DFT results

Compound; Symmetry; System; Method; Remark; Interaction energy of the pair (negative for attraction) [eV]
Y3Ag3Al7Ge; P1; well-separated dopants; PBEsol; doubtful: the reference from which the result counts may be unsound; 0.107
Ba3AlSb2SO8; P-1; near configuration; r²SCAN+SOC; doubtful: it includes the strain energy of another functional's geometry; -0.745
In6Al5GeP10Sb2; Cm; near configuration; r2SCAN; doubtful: the reference from which the result counts may be unsound; 0.115